trigonal C₄GeSi₇ (P3m1, trigonal) / PBEsol / cell volume V: 166.1 Å³ / number of atoms in the cell: 12
YAG (Y₃Al₅O₁₂) (Ia-3d, cubic) / optB86b-vdW / unit-cell volume (Z = 8): 1747 Å³
orthorhombic CsVTe₃ (C222₁, orthorhombic) / PBEsol / volume of the conventional unit cell (Z = 4): 647.6 Å³ / volume per atom: 32.38 Å³
trigonal Ge₂Sb₂S₅ (P-3m1, trigonal) / rev-vdW-DF2 / unit-cell volume (9 atoms): 201.1 Å³
hexagonal Ni₃C (P6₃22, hexagonal) / r2SCAN / conventional cell volume (Z = 2): 76.73 Å³
HfO2 (Pca21) / MACE-MPA-0 (machine-learned potential) / unit cell volume (Z = 4): 134.9 Å³
CoCu (P-3m1) / PBEsol / volume of the conventional unit cell (12 atoms): 131.3 Å³
chalcopyrite BeSnAs₂ (I-42d, tetragonal) / HSE06 / volume of the conventional unit cell (16 atoms): 352.7 Å³
tetragonal BaCaSn₂O₆ (P4/mmm, tetragonal) / rigid-ion Morse (force field) / unit cell volume: 134.8 Å³ / number of atoms in the cell: 10
YNbTe2 (P-3m1) / PBE / unit cell volume (4 atoms): 99.69 Å³ / volume per atom: 24.92 Å³
NaTl9Te6 (I4/m) / r2SCAN / volume of the conventional unit cell (32 atoms): 1039 Å³
rock-salt CdS (Fm-3m) / r2SCAN / volume of the conventional unit cell: 163.1 Å³ / number of atoms in the cell: 8
Sr2RuTaO6 (P4/mmm) / PBE / volume of the conventional unit cell: 130.4 Å³ / number of atoms in the cell: 10
ZrS2 (Pnma) / SevenNet-l3i5 (machine-learned potential) / conventional cell volume: 218.4 Å³ / number of atoms in the cell: 12
cubic RbKF₂ (Fm-3m, cubic) / PBEsol / volume of the unit cell: 280.7 Å³ / number of atoms in the cell: 16 / volume per atom: 17.54 Å³
tetragonal Tl₂In₂IClBr₂ (P4mm, tetragonal) / PBE / volume of the conventional unit cell: 281.9 Å³ / number of formula units Z: 1
monoclinic Mg₂CdZn₃O₆ (Cm, monoclinic) / vdW-DF-cx / conventional cell volume: 307.3 Å³ / number of formula units Z: 2 / volume per atom: 12.81 Å³
cubic Mo₆PtIr (Pm-3, cubic) / PET-OMAD-S (machine-learned potential) / unit cell volume (Z = 1): 121.1 Å³
tetragonal NaAgF₄ (I4/mcm, tetragonal) / HSE06 / cell volume V: 331.9 Å³ / number of formula units Z: 4
AuAgSn2 (P-6m2) / PBE / unit cell volume (8 atoms): 191.0 Å³
tetragonal Ba₃Mn₄Zn₃As₄Te₄ (I-4m2, tetragonal) / r2SCAN+rVV10 / cell volume (36 atoms): 942.5 Å³
chalcopyrite CdSnAs2 (I-42d) / PET-OMAD-S (machine-learned potential) / unit cell volume: 448.0 Å³ / number of atoms in the cell: 16
orthorhombic Eu₂PdPtGe₆ (Amm2, orthorhombic) / PBEsol / unit-cell volume: 392.1 Å³ / number of formula units Z: 2 / volume per atom: 19.60 Å³
monoclinic Ba₂Pd₂SeS₃ (C2, monoclinic) / HSE06 / unit cell volume: 851.3 Å³ / number of atoms in the cell: 32 / volume per atom: 26.60 Å³